In6I3BrCl2 (C2/m) was studied in r²SCAN+rVV10, where its Cl quadrupolar coupling constant C_Q (absolute value) equals 5.40 MHz and its frequency of the uppermost Cl NQR line equals 3.01 MHz.